First-principles data

With r²SCAN+rVV10, we obtain for a (13-3) slab of monoclinic CdHg2Te3 (No. 9) a γ_surf of 0.30 J/m².
Calculations on the (20-1) surface of Ag2HfTe3 (C2/m) (ending in Te over Te and HfTe) with r²SCAN+rVV10 yield a γ_surf of 0.28 J/m².